DFT results

We ran DFT (r2SCAN) on Al4GeS7 (space group Pmn21) and found that its formation energy per atom is -1.03 eV per atom.